Simulation summary

RuSiTi (space group P-62m) | r²SCAN | energy above the convex hull: 37 meV per atom | cohesive energy Ec: 6.10 eV/atom | N(EF): 0.56 per eV per atom | bare Sommerfeld coefficient: 3.99 mJ/(mol K²) | ρ: 6.91 g/cm^3